Q: What does r2SCAN meta-GGA give for double perovskite La<sub>2</sub>MgTiO<sub>6</sub> (for T = 600 K)?
A: The phonon thermal conductivity in the a direction inside one 100 nm grain is 2.1 W/m-K, the b-axis κ<sub>ph</sub> within one 100 nm crystallite is 1.9 W/m-K and the κ<sub>L</sub> along c in a single 100 nm grain is 2.1 W/m-K.

Q: What does r2SCAN meta-GGA give for lanthanum palladium germanide (LaPdGe<sub>3</sub>) in P2/m, #10?
A: The mean ε2 over 800–2500 nm (interband only, no Drude term) is 30.

Q: What does PET-OMAD-S (machine-learned potential) give for intermetallic Ir<sub>2</sub>PdGa<sub>3</sub> in P4/mmm, #123?
A: The V/N is 14.0 Å³/atom.

Q: What does rev-vdW-DF2 give for alpha-N in Pa-3 (-2.4% uniaxial strain along [110]) (remark: doubtful)?
A: The directionally averaged hole effective mass (harmonic mean) is 6.702 mₑ.

Q: What does r2SCAN meta-GGA give for calcium palladium phosphide (Ca<sub>2</sub>Pd<sub>2</sub>P) in C2/c, #15?
A: The mean ε2 over 800–2500 nm (interband only, no Drude term) is 22.

Task: estimate the r2SCAN meta-GGA result for TiPdPb in F-43m.
Answer: shear modulus G 40.8 GPa, Young's modulus of elasticity 110 GPa, Poisson ratio 0.35, ρ 9.75 g cm⁻³, K 119 GPa and elastic anisotropy (universal index) 0.19

Task: estimate the r2SCAN meta-GGA result for the (100) surface of AgSnVO5 in C2/c (ending in O over O and AgSnVO).
Answer: surface formation energy 0.55 J m⁻²

Task: estimate the PET-OMat-S (machine-learned potential) result for cobalt copper arsenide (CoCuAs) in F-43m, #216.
Answer: E<sub>f</sub> 0.07 eV atom⁻¹

Task: estimate the r2SCAN meta-GGA result for intermetallic V<sub>3</sub>Cr<sub>2</sub>Ni in P4/mmm, #123.
Answer: V 3d partial density of states at the Fermi level per eV per V atom 0.74, Cr 3d partial density of states at the Fermi level per eV per Cr atom 0.40 and Ni 3d partial density of states at the Fermi level per eV per Ni atom 0.48

Task: estimate the r²SCAN+rVV10 result for the hexagonal WS<sub>2</sub> (0001)/rhombohedral In<sub>6</sub>WO<sub>12</sub> (0001) interface.
Answer: separation work 0.37 J m⁻², smallest cross-interface atomic separation 3.01 angstrom and dipole-induced potential shift at the interface -0.21 eV

Task: estimate the HSE06 hybrid DFT result for CuGeON in Pmc21.
Answer: calculated E<sub>gap</sub> 2.33 eV

Q: What does r2SCAN meta-GGA give for cesium calcium zinc oxide (Cs<sub>2</sub>CaZn<sub>2</sub>O<sub>4</sub>) in C2/m, #12?
A: The band gap E<sub>g</sub> neglecting spin-orbit coupling (r2SCAN) is 2.78 eV.

Q: What does r²SCAN+SOC give for p-type conduction in Sn<sub>2</sub>TeSe<sub>6</sub> in C2/m, #12 (remark: The undoped crystal's own electrons and holes change the coefficient by 10 μV/K or more up to 10¹⁹ per cm³ at 600 K and up to 10²⁰ at 900 K, and the second set's often at heavier doping and lower temperature too. Those values, of which some even have their sign reversed, hang on the gap, and on giving electrons and holes the same relaxation time. r2SCAN usually makes a gap too narrow. HSE06 gives these bands a gap of 0.58 eV)?
A: The maximum PF/τ at room temperature is 9.9 ×10¹⁰ W/(m K² s), the maximum PF/τ at 600 K is 25 ×10¹⁰ W/(m K² s) and the maximum PF/τ at 900 K is 37 ×10¹⁰ W/(m K² s).

Task: estimate the r2SCAN meta-GGA result for intermetallic Sc<sub>3</sub>HfAl<sub>8</sub> in R3m, #160.
Answer: mean Bader atomic volume of scandium 12.6 Å³, mean Bader atomic volume of hafnium 19.1 Å³ and mean Bader atomic volume of aluminum 19.5 Å³

Task: estimate the r2SCAN meta-GGA result for intermetallic RuNi<sub>8</sub> in I4/mmm, #139.
Answer: lowest ω<sub>opt</sub>(Γ) (< 0 if imaginary) 166.2 cm-1

In the lab, Y2Ti2O7 (Fd-3m) shows a density of 5.03 g/cm³ (pyrochlore, directly measured density).
Task: estimate the r2SCAN meta-GGA result for pyrochlore Y<sub>2</sub>Ti<sub>2</sub>O<sub>7</sub>.
Answer: ρ 4.98 g cm⁻³, decomposition energy (negative if stable) 9 meV/atom and atomisation energy per atom 7.05 eV atom⁻¹

Experiment gives La2FeS4 (monoclinic superstructure) a density of 4.98 g/cm³ (X-ray density, X-ray diffraction).
Q: What does r²SCAN+rVV10 give for La2FeS4 in C2/m?
A: The ρ is 4.70 g cm⁻³, the decomposition energy (negative if stable) is 68 meV/atom and the atomisation energy per atom is 5.57 eV atom⁻¹.

Task: estimate the r2SCAN meta-GGA result for HfZnBi in I4/mmm.
Answer: density of electronic states g(E) within roughly 0.2 eV on either side of the Fermi level 0.432 states/eV per atom

Task: estimate the r2SCAN meta-GGA result for intermetallic PdAuBi<sub>2</sub>(0001) in P-3m1, #164 (top layer Bi, then Pd).
Answer: work function 4.23 eV

Q: What does r2SCAN meta-GGA give for Si3Se4 in C2/m (on the lattice of Ge3Se4)?
A: The density of electronic states g(E) within roughly 0.2 eV on either side of the Fermi level is 0.297 states/eV per atom.

Q: What does r²SCAN+rVV10 give for triclinic gold ruthenium fluoride Au2RuF8 in No. 2?
A: The compression modulus is 29 GPa.

Task: estimate the r²SCAN+rVV10 result for RbLi2RuCl8 in P-1.
Answer: V/N 25.5 Å³/atom

Task: estimate the HSE06+SOC result for a Ga<sub>0.6875</sub>Al<sub>0.3125</sub>Sb/Ga<sub>0.8125</sub>Al<sub>0.1875</sub>Sb heterostructure, (110) orientation, at the in-plane lattice constant of GaSb.
Answer: ΔE<sub>c</sub> (Ga0.8125Al0.1875Sb relative to Ga0.6875Al0.3125Sb) -0.129 eV, ΔE<sub>v</sub> (Ga0.6875Al0.3125Sb relative to Ga0.8125Al0.1875Sb) -0.051 eV, calculated E<sub>g</sub>(Ga0.6875Al0.3125Sb) 0.983 eV and calculated E<sub>g</sub>(Ga0.8125Al0.1875Sb) 0.802 eV

Task: estimate the r2SCAN meta-GGA result for NaNbAs<sub>2</sub>O<sub>7</sub> in P1, #1.
Answer: V<sub>zz</sub> at the Na nucleus -1.41 ×10²¹ V/m², asymmetry parameter of the electric field gradient at Na 0.89, size of the Na NMR quadrupolar coupling C<sub>Q</sub> 3.56 MHz, highest ν<sub>NQR</sub>(Na) 2.00 MHz, V<sub>zz</sub> at the Nb nucleus 7.26 ×10²¹ V/m² and asymmetry parameter of the electric field gradient at Nb 0.62

Q: What does r²SCAN+SOC give for p-type conduction in ZnBeGe<sub>2</sub>N<sub>4</sub> in I-4, #82?
A: The maximum S²σ/τ at room temperature for abs(S) ≥ 100 μV/K is 19 ×10¹⁰ W/(m K² s).

Q: What does r2SCAN meta-GGA give for intermetallic Mg<sub>4</sub>Pt<sub>15</sub>Sn in P4/mmm, #123?
A: The E<sub>f</sub> is -0.58 eV atom⁻¹.

Task: estimate the r2SCAN meta-GGA result for intermetallic Pd<sub>2</sub>Ag<sub>6</sub>Au<sub>3</sub> in P-1, #2.
Answer: density of electronic states at ε<sub>F</sub> 0.28 per eV per atom

Q: What does optB86b-vdW give for zirconium tantalum tungsten germanide (ZrTaW<sub>2</sub>Ge<sub>2</sub>) in P4mm, #99 (remark: doubtful: it includes the strain energy of another functional's geometry)?
A: The E<sub>f</sub> is -0.23 eV atom⁻¹.

Q: What does r²SCAN+rVV10 give for stannite Cu<sub>2</sub>ZnGeTe<sub>4</sub> (for T = 300 K)?
A: The phonon frequency at which cumulative κ<sub>lat</sub> reaches 50% of the total is 35 cm-1 and the phonon frequency at which cumulative κ<sub>lat</sub> reaches 90% of the total is 75 cm-1.

Q: What does a dielectric-dependent hybrid+SOC give for a La<sub>0.5</sub>Bi<sub>0.5</sub>Al<sub>0.5</sub>Sc<sub>0.5</sub>O<sub>3</sub>/SrTiO<sub>3</sub> heterostructure, (001) orientation, at the in-plane lattice constant of La<sub>0.5</sub>Bi<sub>0.5</sub>Al<sub>0.5</sub>Sc<sub>0.5</sub>O<sub>3</sub>?
A: The ΔE<sub>v</sub> (La<sub>0.5</sub>Bi<sub>0.5</sub>Al<sub>0.5</sub>Sc<sub>0.5</sub>O<sub>3</sub> relative to SrTiO<sub>3</sub>) is 0.468 eV, the calculated E<sub>g</sub>(La<sub>0.5</sub>Bi<sub>0.5</sub>Al<sub>0.5</sub>Sc<sub>0.5</sub>O<sub>3</sub>) is 3.711 eV and the calculated E<sub>g</sub>(SrTiO<sub>3</sub>) is 3.442 eV.

Task: estimate the r2SCAN meta-GGA result for Na4MgIn3 in P-4m2.
Answer: spectral extent of optical hyperbolicity 0.00 eV and mean ε2 over 800–2500 nm (interband only, no Drude term) 20

Q: What does r2SCAN meta-GGA give for intermetallic CuAl in Pnma, #62?
A: The elastic constant C<sub>11</sub> is 135 GPa, the elastic constant C<sub>12</sub> is 94.2 GPa, the elastic constant C<sub>13</sub> is 96.0 GPa, the elastic constant C<sub>22</sub> is 261 GPa, the elastic constant C<sub>23</sub> is 77.2 GPa and the elastic constant C<sub>33</sub> is 220 GPa.